At the r²SCAN+rVV10 level, BiInS2 [R3m] shows a work function difference ΔΦ between the two faces of the monolayer of 0.92 eV, an overall nucleus-to-nucleus thickness of the 2D sheet of 5.04 angstrom, a layer strain upon isolation from the bulk of -1.1 %, a center-to-center distance between adjacent layers in the bulk of 7.71 angstrom and a min. interlayer contact length of 3.50 angstrom.